First-principles data

Crystal  Space group  System  Method  Density of states within about 0.4 eV of the Fermi energy [states/eV per atom]
Pt5Cu7  P3m1  Li substituting for Cu (site 6 of 7), 14.3% Li  PBEsol+SOC  0.492